| compound | symmetry | case | theory | remark | result | measured |
|---|---|---|---|---|---|---|
| triclinic Pb₂IrBr₈ | P1̄ | - | HSE06 | - | calculated direct band gap 0.74 eV | - |
| trigonal Ca₃HfMn₂O₉ | P3̄m1 | using the Sr₃HfMn₂O₉ cell parameters | PBEsol+U | - | total magnetic moment per atom 0.00 μ_B/atom | - |
| orthorhombic RuIr₄Si₅ | Cmmm | - | vdW-DF2 | - | calculated bandgap energy 0.00 eV | - |
| kieserite-type FeSO₄·H₂O | - | - | MS2 | - | formation enthalpy -1.23 eV atom⁻¹ | formation enthalpy -1243.7 kJ/mol for FeSO4(H2O) (298 K) |
| PrNi2Sb2 | I4/mmm | - | r2SCAN | - | mean Bader charge on praseodymium atoms 1.53 e; mean Bader charge on nickel atoms -0.31 e; mean Bader charge on antimony atoms -0.45 e | - |
| orthorhombic Zn₃(VO)₂(PO₄)₄ | Fmm2 | - | r2SCAN | - | E above hull 48 meV/atom; atomization energy per atom 5.15 eV atom⁻¹; theoretical density 3.39 g cm⁻³ | - |
| rhombohedral Ti₅C₃P₂ | R3̄m | neutral Ti vacancy (site 3 of 3), supercell size: 40 atoms | r2SCAN | - | average outward breathing displacement of the defect's nearest neighbours 0.096 Å; largest host-atom relaxation distance 0.096 Å | - |
| rhombohedral CdZnAsCl | R3m | - | r2SCAN+rVV10 | - | atomic volume 25.5 Å³ per atom | - |
| tetragonal YTaSi | I4/mmm | - | r2SCAN | - | total magnetic moment per atom 0.00 μ_B/atom | - |
| Ti3PdAg2 | P4/mmm | - | PBEsol | - | single-crystal elastic constant C12 102.7 GPa; single-crystal elastic constant C13 116.6 GPa; single-crystal elastic constant C33 204.9 GPa; single-crystal elastic constant C44 81.65 GPa; Voigt-Reuss-Hill Poisson ratio ν_VRH 0.339; longitudinal acoustic velocity (polycrystalline average) 5.063 km/s | - |
| GeS₀.₅Se₁.₅ | Fdd2 | random alloy | r2SCAN+rVV10 | - | formation enthalpy -0.31 eV atom⁻¹ | - |
| ThGe2 | Cmcm | - | r2SCAN | - | theoretical density 8.86 g cm⁻³; ΔE vs. competing phases 22 meV/atom; atomization energy per atom 5.21 eV atom⁻¹; DOS(EF) 0.33 per eV per atom | density 8.66 g/cm³ (ZrSi2 type, X-ray) |
| tetragonal In₈Sb | I4/mmm | - | r2SCAN | - | imaginary dielectric function ε2 (interband only) at 3 eV 7.6; imaginary dielectric function ε2 (interband only) at 5 eV 1.4 | - |
| PtSi(101) on ZrSe₃(001) | - | - | r2SCAN+rVV10 | this method failed a lab check: work of separation | ideal work of separation (W_sep) 0.96 J/m2 | - |
| tetragonal YV₂Ir₂ | I4/mmm | - | r2SCAN | - | free-carrier plasma energy without interband screening 3.38 eV; lowest bare plasma energy over all polarisations 2.47 eV; ħω of the lowest plasmon 13.41 eV; solar absorptance αs (opaque) 46 %; T_lum (film thickness 10 nm) 24 %; width of the hyperbolic frequency range 0.00 eV | - |
| trigonal Ca₂PdIn₆ | P3̄m1 | - | r2SCAN | - | calculated bandgap energy 0.00 eV | - |
| MnPdO6 | P1 | - | r2SCAN+rVV10 | - | elastic tensor component C24 -10.6 GPa; elastic tensor component C25 -11.6 GPa; elastic tensor component C26 -19.0 GPa; elastic tensor component C34 0.1 GPa; elastic tensor component C35 -33.3 GPa; elastic tensor component C36 -4.7 GPa | - |
| orthorhombic SnTe | Cmcm | - | r2SCAN+rVV10 | - | theoretical density 6.46 g cm⁻³; ΔE vs. competing phases 26 meV/atom; atomization energy per atom 3.24 eV atom⁻¹ | SnTe (Fm-3m): cohesive energy 568 kJ/mol (heats of formation); SnTe (β, cubic, Fm-3m): density 6.445 g/cm³ |
| rhombohedral LaAu₄Ga₂Al | R3̄m | - | r2SCAN | - | lightness in the CIE L*a*b* color space 83; redness (a*) 0.00; b* 3; chroma in the CIE L*a*b* colour space 3 | - |
| monoclinic CsMo₂O₃(PO₄)₂ | P2₁/c | - | HSE06 | - | calculated bandgap energy 2.49 eV | - |
| monoclinic HgPdO₂ | P2₁/c | - | r2SCAN+rVV10 | - | theoretical density 9.90 g cm⁻³; ΔE vs. competing phases -1 meV/atom; atomization energy per atom 3.25 eV atom⁻¹ | - |
| SrFe2F6 | C2/m | - | r2SCAN+U | - | electron effective mass m* 0.63 mₑ | - |
| C6H10N8O5 | P-1 | - | r2SCAN+rVV10 shifted to the HSE06 gap | - | absorption threshold for vertical transitions at α = 1 μm⁻¹ 4.59 eV; calculated absorption threshold measured from the band-gap energy 0.08 eV; absorption threshold for vertical transitions at α = 10 μm⁻¹ 4.62 eV; linear absorption coefficient (direct transitions, 589 nm) 0.00 per μm; photovoltaic efficiency limit of a 0.5 μm film from direct optical transitions 0.0 % | - |
| pyrite-type NiSe2 | Pa-3 | - | r2SCAN | - | elastic tensor component C11 152 GPa; elastic tensor component C12 39.3 GPa; elastic tensor component C44 54.4 GPa | - |